compound & symmetry & theory & c$_V$(298 K) [kJ/(kg K)] \\
\hline
SrTiSi2O7 & Cmcm & r2SCAN meta-GGA & 0.610 \\
Cu$_2$Se$_3$Si & No. 9 & r2SCAN meta-GGA & 0.354 \\